Calculations on hexagonal PdCoFe2 (P-6m2, No. 187) with GGA-PBEsol (remark: another spin order may be lower) yield a magnetic moment of 7.11 μB/formula unit.

With vdW-DF2, we obtain for hexagonal Re3Se2Te4 (P-6m2, No. 187) (remark: another spin order may be lower) a magnetic moment of 1.19 μB/formula unit.